First-principles data

TiTaO4 [P21/c], temperature: 300 / Boltzmann equation in r2SCAN+U / average phonon linewidth-to-frequency ratio at 300 K from the Boltzmann transport equation with r2SCAN+U 2.09 % / wave-like tunneling fraction of the lattice thermal conductivity at 300 K from the Boltzmann transport equation with r2SCAN+U 4.34 %